Computed values

formula; space group; system; functional; remark; result
Ag2 As1 P1 Se4; P1; -; r2SCAN+rVV10; -; "V_zz(As) -15.2 ×10²¹ V/m²; arsenic electric field gradient (EFG) asymmetry parameter 0.25; magnitude of e²qQ/h at the As site 115 MHz; highest ν_NQR(As) 57.9 MHz; V_zz(P) -8.89 ×10²¹ V/m²; phosphorus electric field gradient (EFG) asymmetry parameter 0.18"
YPt4Cu; F-43m; -; r2SCAN; -; "DOS(E_F) (with SOC) 0.72 per eV per atom; cohesive energy including spin-orbit coupling 5.43 eV per atom"
Ir4 Rh1 V1; Cmmm; -; r2SCAN; -; "V 3d PDOS at E_F (states/eV/V atom) 0.49; Rh 4d PDOS at E_F (states/eV/Rh atom) 0.55; Ir 5d PDOS at E_F (states/eV/Ir atom) 0.64"
WMnRh2; I4/mmm; -; r2SCAN; -; E_form -0.24 eV per atom
Bi1 Cs1 F6 Mg1; Imma; -; r2SCAN; -; "mean Cs Bader volume 38.3 Å^3; mean Bi Bader volume 17.8 Å^3; mean Mg Bader volume 4.4 Å^3; mean F Bader volume 16.5 Å^3"
Ag2 Pb1 Se2; P-3m1; -; PBEsol; doubtful: the gap is so narrow that the bands may be crossed or inverted; calculated smallest direct gap 0.247 eV
C3 Mg2 N6 Zn1; C2/m; at 16 GPa; r2SCAN; -; frequency of the lowest Γ-point optical mode (negative values denote imaginary frequencies) 157.1 1/cm
N6 Nb5; P63/mcm; Co at infinite dilution; r2SCAN; it replaces Nb; "ΔH_sol at saturation -0.03 eV; volume change of the host lattice -2.0 Å³ per solute atom; μ_solute 1.9 μ_B"
LiPbIrH6; F-43m; -; HSE06; -; frequency of the lowest Γ-point optical mode (negative values denote imaginary frequencies) 10.71 1/cm
In1 Ir2 Y2; Immm; -; r2SCAN; -; "V_zz(Y) -6.52 ×10²¹ V/m²; yttrium electric field gradient (EFG) asymmetry parameter 0.44; V_zz(In) 22.7 ×10²¹ V/m²; indium electric field gradient (EFG) asymmetry parameter 0.63; magnitude of e²qQ/h at the In site 423 MHz; highest ν_NQR(In) 68.2 MHz"
PdAu15; P-6m2; -; r2SCAN; -; "√⟨u²⟩ per Cartesian component for Pd at 298 K 0.099 Å; √⟨u²⟩ per Cartesian component for Au at 298 K 0.102 Å"
Br1 F6 K1; R-3m; -; r2SCAN; -; "magnitude of e²qQ/h at the Br site 10.7 MHz; highest ν_NQR(Br) 5.36 MHz; V_zz(F) 20.1 ×10²¹ V/m²; fluorine electric field gradient (EFG) asymmetry parameter 0.08"
RbNd2CuSeS3; Cmcm; -; r2SCAN+rVV10; 4f levels left out; "E above hull 3 meV atom⁻¹; ρ 4.97 g/cm3"
Au1 Ba1 Sb1 Se3; P21/m; -; r2SCAN+rVV10; -; conduction-band effective mass 0.33 m_0
EuSc2O4; Fd-3m; -; r2SCAN shifted to the HSE06 gap; -; "refractive index in the long-wavelength limit 2.18; high-frequency dielectric constant 4.75; refractive index at 589 nm 2.40; direct absorption edge (α = 1 μm⁻¹) 1.82 eV; calculated E_onset − E_g 0.16 eV; direct absorption edge (α = 10 μm⁻¹) 2.67 eV"
NiAl(110) in contact with Sr-terminated SrHfO3(101) (orthorhombic perovskite type); -; -; r2SCAN+rVV10 with HSE06 band edges; -; electron Schottky barrier 1.70 eV
amorphous La-Ti-Ta-Si-O (cation ratio La:Ti:Ta:Si = 29:26:24:21); -; -; r2SCAN+rVV10; a learned potential made the glass; "mass density 5.605 g/cm3; elastic modulus 91.026 GPa; cation coordination number (mean) 5.847; average bond length 2.123 Å; energy of formation ΔE_f -3.329 eV per atom"
As1 F6 O2 P1; P-1; at 8 GPa; HSE06+D3(BJ); -; calculated smallest direct gap 7.756 eV
Cu2 Hg1 S2 Se2 Sn1; Fmm2; -; HSE06; -; average volume per atom 23.2 Å^3/atom
Au1 B1 Se2; I-42d; -; evGW0@PBEsol; -; "calculated smallest direct gap 1.404 eV; optical transition energy (median) 4.706 eV"
amorphous Si23.2Mg18.2O46.2N12.3; -; -; r2SCAN+rVV10; "a learned potential made the glass; this method failed its lab check; its conductivities tend to be low"; "κ_AF at 100 K 0.512 W/(m·K); κ_AF at 150 K 0.761 W/(m·K); κ_AF at 200 K 0.934 W/(m·K); κ_AF at 250 K 1.06 W/(m·K); κ_AF at 400 K 1.26 W/(m·K); κ_AF at 500 K 1.32 W/(m·K)"
SrPd3Ag9; C2/m; -; r2SCAN; -; "mean Sr Bader volume 18.8 Å^3; mean Pd Bader volume 18.2 Å^3; mean Ag Bader volume 18.7 Å^3"
Sr4HfO6; R-3c; at 600 K; r2SCAN; -; "κ_L,a 1.5 W/(m·K); κ_ph ∥ b 1.5 W/(m·K); lattice part of the thermal conductivity along c 2.1 W/(m·K)"
Cu2Sb-type MnAlGe; -; Sr at infinite dilution; r2SCAN; "it replaces Al; with a chemical potential of -0.34 eV for the replaced atom"; solution energy relative to the elemental solute 1.37 eV
C12H12Cl2N2Pt; C2/c; -; r2SCAN+rVV10; -; average volume per atom 10.3 Å^3/atom
F8 K2 Na1 Th1; Pmmm; -; r2SCAN; -; "E above hull 45 meV atom⁻¹; E_coh per atom 4.69 eV per atom; ρ 4.11 g/cm3; formation enthalpy with spin-orbit coupling -3.375 eV per atom"
C8H21NO4S; P-1; -; r2SCAN+rVV10; -; bulk modulus K 11 GPa
Ir1 Nb12 Sn3; Pmmm; -; r2SCAN; metallic, and in good metals electrons carry most of the heat; "K/μ 2.46; longitudinal wave speed c_L 5.47 km s⁻¹; sound velocity v_T (shear mode) 2.81 km s⁻¹; average acoustic velocity 3.15 km s⁻¹; Debye temperature 356 K; minimum lattice contribution to the thermal conductivity 0.89 W/(m·K)"
Al1 Ni5 Zn4; P4/mmm; -; r2SCAN; -; "11 component of the elastic stiffness tensor in Voigt notation 243 GPa; 12 component of the elastic stiffness tensor in Voigt notation 112 GPa; 13 component of the elastic stiffness tensor in Voigt notation 161 GPa; 33 component of the elastic stiffness tensor in Voigt notation 185 GPa; 44 component of the elastic stiffness tensor in Voigt notation 125 GPa; 66 component of the elastic stiffness tensor in Voigt notation 89.6 GPa"
BeZn3Te4; I-42m; -1% biaxial strain in the (001) plane; PBEsol; -; "E(ε) − E(0) 1.267 meV atom⁻¹; mean in-plane normal stress in the tension-positive convention -0.781 GPa"
Ir(001) in contact with Al2O3(01−12) (corundum structure); -; -; r2SCAN+rVV10 with HSE06 band edges; -; electron Schottky barrier 4.53 eV
NZP-type CaTi4(PO4)6; -; -; r2SCAN; -; "frequency of the strongest IR mode 963 1/cm; integrated molar absorption coefficient of the strongest IR band 9979 km/mol; total infrared absorption intensity 54687 km/mol; highest infrared-active longitudinal optical mode frequency 1239 1/cm"